Li<sub>2</sub>Ni<sub>3</sub>Ba (P6/mmm) | LAK | unit cell volume (6 atoms) 101.1 Å³
VTaMo<sub>2</sub>C<sub>2</sub> (Cm) | PET-OMat-S (machine-learned potential) | cell volume V (Z = 2) 151.4 Å³ | volume per atom 12.62 Å³
FeVF<sub>6</sub> (R-3) | DFT (PBEsol) | unit-cell volume (hexagonal axes) 329.1 Å³ | number of atoms in the cell 24
As<sub>2</sub>TeSe<sub>2</sub> (R-3m) | r2SCAN+D4 | unit cell volume (hexagonal axes) 381.4 Å³ | number of atoms in the cell 15
HfNbMo2 (P4/mmm) | r2SCAN meta-GGA | unit cell volume 69.56 Å³ | number of atoms in the cell 4
Pb4SSeTe2 (Pm) | DFT-LDA | volume of the conventional unit cell (8 atoms) 238.4 Å³ | volume per atom 29.80 Å³
indium antimonide-I | AM05 | volume of the conventional unit cell (Z = 4) 283.5 Å³
W4Se6TeS (P1) | r2SCAN+D3(BJ) | cell volume V 262.8 Å³ | number of formula units Z 1
Bi<sub>2</sub>InCa (C2/m) | HSE06 hybrid DFT | conventional cell volume 235.8 Å³ | number of atoms in the cell 8 | volume per atom 29.48 Å³
PtLa<sub>7</sub>Cl<sub>12</sub> (R-3) | r2SCAN+rVV10 | cell volume (hexagonal axes, 60 atoms) 1914 Å³
TiCo<sub>5</sub> (Amm2) | PET-OMat-S (machine-learned potential) | cell volume (Z = 2) 136.4 Å³
Co2AlO4 (Fd-3m) | DFT (PBEsol) | cell volume V 540.4 Å³ | number of formula units Z 8
Mg<sub>3</sub>PbSeTe<sub>3</sub> (Pmm2) | HSE06 hybrid DFT | cell volume V 279.9 Å³ | number of atoms in the cell 8 | volume per atom 34.99 Å³
CoCuS<sub>2</sub> (P6<sub>3</sub>/mmc) | MACE-MPA-0 (machine-learned potential) | volume of the unit cell (Z = 2) 128.1 Å³
WBe<sub>3</sub>N<sub>4</sub> (Pmn2<sub>1</sub>) | HSE06 hybrid DFT | volume of the conventional unit cell 141.3 Å³ | number of formula units Z 2
CaMg (Pm-3m) | DFT-LDA | volume of the conventional unit cell 59.62 Å³ | number of atoms in the cell 2